cubic SnMgF6 in No. 225; DFT-PBEsol; cell volume (32 atoms): 493.5 Å³
rhombohedral Cd2Hg3Se5 in No. 166; DFT-PBEsol; cell volume (hexagonal axes): 682.5 Å³; number of formula units Z: 3
orthorhombic W2VSi6 in No. 71; PET-OMat-S (machine-learned potential); cell volume: 241.8 Å³; number of atoms in the cell: 18; volume per atom: 13.43 Å³
lithium niobate-type TiMgO3; r²SCAN+rVV10; cell volume (hexagonal axes, Z = 6): 303.6 Å³; volume per atom: 10.12 Å³
Lu2ScF9 in R-3; PET-MAD-S 1.6 (machine-learned potential); cell volume (hexagonal axes, 36 atoms): 472.8 Å³
beta-HfNBr in No. 166; PBE+D3(BJ); cell volume (hexagonal axes): 327.9 Å³; number of atoms in the cell: 18
rhombohedral TiBr2 in No. 160; PET-OMat-S+D3(BJ) (machine-learned potential); cell volume (hexagonal axes): 200.9 Å³; number of formula units Z: 3
YSc2InC in P4/mmm; DFT-HSE06; cell volume: 101.9 Å³; number of atoms in the cell: 5
ZnMnS2 in P-4m2; DFT-r2SCAN; cell volume: 244.8 Å³; number of formula units Z: 3
MgZn4Te5 in R3m; HSE06+D3; cell volume (hexagonal axes): 852.9 Å³; number of atoms in the cell: 30
cubic TaBaO3 in No. 221; BLYP; cell volume: 72.53 Å³; number of formula units Z: 1
CsTi3Bi5 in P6/mmm; LAK; cell volume: 300.3 Å³; number of atoms in the cell: 9
trigonal CSi3 in No. 156; DFT-PBEsol; cell volume (4 atoms): 57.81 Å³
cubic CaBa3Br8 in No. 221; DFT-r2SCAN; cell volume (12 atoms): 436.0 Å³
Ba3SrNb2Mo2O12 in I-42d; DFT-r2SCAN; cell volume: 1084 Å³; number of formula units Z: 4; volume per atom: 13.55 Å³
cubic In2RhIr in No. 225; PET-MAD-S 1.6 (machine-learned potential); cell volume: 266.6 Å³; number of formula units Z: 4; volume per atom: 16.66 Å³
orthorhombic SnZrPb2O6 in No. 38; DFT-PBEsol; cell volume (Z = 2): 281.4 Å³
triclinic C17H13BrO2Se in No. 2; r²SCAN+rVV10; cell volume: 702.4 Å³; number of atoms in the cell: 68
monoclinic WMoO5 in No. 6; DFT-PBEsol; cell volume (Z = 1): 91.54 Å³
cubic Ni4PtHf in No. 216; PET-OMat-S (machine-learned potential); cell volume: 307.7 Å³; number of atoms in the cell: 24
orthorhombic TiZrN2Cl2 in No. 25; PBE+D3(BJ); cell volume: 108.5 Å³; number of atoms in the cell: 6
ThPdPb in P-62m; DFT-r2SCAN; cell volume (9 atoms): 221.4 Å³
hexagonal MoAs2 in No. 187; MACE-MPA-0 (machine-learned potential) (remark: doubtful: it relaxed to a cell whose proportions differ from the given one's by over 8%); cell volume (Z = 1): 55.96 Å³; volume per atom: 18.65 Å³
rock-salt ZrC in Fm-3m; PET-MAD-S 1.6 (machine-learned potential); cell volume (Z = 4): 105.4 Å³
triclinic Sn2Zn2As3Sb in No. 1; DFT-r2SCAN; cell volume (8 atoms): 214.3 Å³; volume per atom: 26.78 Å³
tetragonal LaSi6 in No. 125; MACE-MPA-0 (machine-learned potential); cell volume (14 atoms): 254.9 Å³
orthorhombic NiTaSrAs2 in No. 22; r²SCAN+rVV10; cell volume (Z = 4): 408.1 Å³; volume per atom: 20.41 Å³
ZrTaO4F in P2221; DFT-PBEsol; cell volume (Z = 2): 184.1 Å³; volume per atom: 13.15 Å³
orthorhombic AuAgLa3 in No. 63; DFT-r2SCAN; cell volume: 593.8 Å³; number of formula units Z: 4; volume per atom: 29.69 Å³
CaAlF5 in Pnma; DFT-r2SCAN; cell volume: 366.0 Å³; number of formula units Z: 4
tetragonal AlAg2Zn2 in No. 139; DFT-PBEsol; cell volume: 155.4 Å³; number of formula units Z: 2; volume per atom: 15.54 Å³
tetragonal GaNaTe2 in No. 122; DFT-r2SCAN; cell volume (16 atoms): 541.2 Å³